DFT results

| compound | symmetry | system | method | cell volume per atom [Å³/atom] |
|---|---|---|---|---|
| Au6NiZn3 | P21/m, monoclinic | - | r2SCAN | 15.7 |
| HfTiGe4 | Amm2 | - | LDA | 16.2 |
| TiNbCu6 | P4/mmm | - | r2SCAN | 12.9 |
| InNa2O8P2Rb | P-3, trigonal | - | r²SCAN+rVV10 | 13.0 |
| Mg3Rh2Si3 | Pnma | - | r2SCAN | 16.6 |
| CaO6PtRh | P312, trigonal | - | PBEsol | 12.6 |
| Ga5MoSc2 | I4mm, tetragonal | - | r2SCAN | 16.6 |
| Mg3PdPt | Cmcm, orthorhombic | - | r2SCAN | 16.7 |
| Ga2Te | I41/amd, tetragonal | - | r²SCAN+rVV10 | 27.8 |
| Au2YZn5 | Immm, orthorhombic | +0.75% biaxial strain in the (001) plane | r2SCAN | 17.8 |
| Mo2Pt5Rh2 | C2/m, monoclinic | - | r2SCAN | 14.8 |
| Al2CuNiPt2Ti2 | P-4m2, tetragonal | - | r2SCAN | 14.1 |